formula; symmetry; method; highest phonon frequency [cm-1]; highest longitudinal phonon frequency at gamma [cm-1]; mean phonon frequency [cm-1]; Debye temperature of the mean phonon frequency [K]; widest phonon gap [cm-1]; zero point energy [meV/atom]
monoclinic Na3Y2ScSe6; C2/m; r²SCAN+rVV10; 266; 266; 146; 280; 0; 27.1